1. In2Nb3Mo3O12 (Pmm2), (100) surface: PET-MAD machine learning force field (MLFF) energy of nondissociative H₂ adsorption at MLFF-relaxed geometries -0.16 eV